First-principles data

r2SCANh predicts that Heusler Ni2HfAl (space group Fm-3m) has a unit-cell volume (Z = 4) of 219.5 Å³.

r2SCAN+rVV10 predicts that ScIrSb (space group F-43m) has a unit-cell volume of 248.8 Å³ and a number of formula units Z of 4.

r2SCAN+rVV10 gives orthorhombic Bi1 S4 Sb1 Tl2 (space group Imma, No. 74) a unit-cell volume of 826.6 Å³ and a number of atoms in the cell of 32.

optPBE-vdW gives rhombohedral Bi3 Sb1 Se3 Te3 (space group R3m, No. 160) a unit-cell volume (hexagonal axes) of 984.4 Å³ and a number of formula units Z of 3.

vdW-DF-cx gives Sr2CdAgIn2 (space group Cm) a unit-cell volume of 330.7 Å³, a number of formula units Z of 2 and a volume per atom of 27.56 Å³.

DFT (PBE) predicts that tetragonal Co1 Ga8 Ho2 (space group P4/mmm, No. 123) has a unit-cell volume (11 atoms) of 198.8 Å³ and a volume per atom of 18.07 Å³.

r2SCAN+rVV10 predicts that tetragonal Pt1 Te1 (space group P4_2/mmc, No. 131) has a unit-cell volume (4 atoms) of 104.6 Å³.

rVV10 gives orthorhombic Bi1 Hf1 Ni1 (space group Pmma, No. 51) a unit-cell volume (Z = 2) of 136.2 Å³ and a volume per atom of 22.70 Å³.